Simulation summary

- CdPdY2 (space group No. 123): DFT (PBEsol) E_f -0.62 eV per atom